DFT results

TaMo3 in Imma; DFT (r2SCAN); elastic constant (C44): 154 GPa; elastic constant (C55): 99.1 GPa; elastic constant (C66): 98.6 GPa
C14H14CdN2O5 in P-1; r2SCAN+rVV10; elastic constant (C45): 4.4 GPa; elastic constant (C46): -3.9 GPa; elastic constant (C56): -1.7 GPa
Ca2Cu2HfS5 in C2/m; DFT (r2SCAN); elastic constant (C46): 7.8 GPa
NiNb4C2S4 in P2/m; DFT (r2SCAN); elastic constant (C44): 76.1 GPa; elastic constant (C55): 73.9 GPa; elastic constant (C66): 104 GPa; elastic constant (C15): 10.9 GPa; elastic constant (C25): -11.8 GPa; elastic constant (C35): -6.5 GPa
HfTi2Pt4Sb4 in I-42m; DFT (r2SCAN); elastic constant (C11): 185 GPa; elastic constant (C12): 107 GPa; elastic constant (C13): 106 GPa; elastic constant (C33): 176 GPa; elastic constant (C44): 58.4 GPa; elastic constant (C66): 68.2 GPa
CaAuInAl in C2/m; DFT (r2SCAN); elastic constant (C11): 120 GPa; elastic constant (C12): 44.3 GPa; elastic constant (C13): 36.6 GPa; elastic constant (C22): 130 GPa; elastic constant (C23): 60.3 GPa; elastic constant (C33): 106 GPa
Zn(NH3)CO3 in Pna21; r2SCAN+rVV10 and r2SCAN; elastic constant (C11): 38.7 GPa; elastic constant (C12): 18.5 GPa; elastic constant (C13): 14.4 GPa; elastic constant (C22): 61.1 GPa; elastic constant (C23): 29.0 GPa; elastic constant (C33): 27.2 GPa
YAgS2 in P2/m; DFT (r2SCAN); elastic constant (C46): -2.9 GPa